Calculated properties

At the PBEsol level, VWIrPt in #47 (constrained to the VWIrNi lattice) shows a room-temperature resistivity of 7.3 μΩ·cm.

At the r2SCAN level, HfScB₄ in #191 shows a room-temperature resistivity of 7.5 μΩ·cm.